Calculated properties

[r2SCAN] rhombohedral Sr₃Ag₇Al₂ [R3̄m]: L* value = 89, colour parameter a* = 1, b* = 4, chroma C* = 5
[r2SCAN] monoclinic Pt₉SnSb₂ [P2/m]: L* value = 82, colour parameter a* = -2, b* = 2, chroma C* = 3
[r2SCAN] orthorhombic Ba₂AgAu [Amm2]: L* value = 72, colour parameter a* = 6, b* = -1, chroma C* = 6
[r2SCAN] tetragonal BaCu₂Sn₂ [P4/nmm]: L* value = 71, colour parameter a* = 12, b* = 3, chroma C* = 12
[r2SCAN] orthorhombic Hf₂ZnN [Cmcm]: L* value = 78, colour parameter a* = -1, b* = 3, chroma C* = 3
[r2SCAN] trigonal CaMgAg₂Al₂ [P3̄m1]: L* value = 80, colour parameter a* = 5, b* = -8, chroma C* = 9
[r2SCAN] orthorhombic YPb₂ [Cmcm]: L* value = 80, colour parameter a* = 1, b* = 2, chroma C* = 2
[r2SCAN] cubic TaNbWRu [F4̄3m]: L* value = 84, colour parameter a* = 3, b* = 5, chroma C* = 6
[r2SCAN] orthorhombic Ba₆Zn₅In [Cmmm]: L* value = 83, colour parameter a* = -3, b* = -3, chroma C* = 4
[r2SCAN] orthorhombic Mg₃Ni₄As₄ [Immm]: L* value = 71, colour parameter a* = 0.00, b* = 3, chroma C* = 3
[r2SCAN] CsCl-type YRh: L* value = 72, colour parameter a* = 7, b* = 15, chroma C* = 17
[r2SCAN] tetragonal Ba₂PdCu₃Sb₄ [P4̄m2]: L* value = 67, colour parameter a* = 2, b* = -7, chroma C* = 8